Calculated properties

Ba2GeAsN in P21/m by r2SCAN+rVV10 -> effective electron mass in the b direction 0.11 mₑ, electron effective mass m_e* at 6° to [101̄] 0.83 mₑ, electron effective mass at 23° from the normal to the bc plane 1.5 mₑ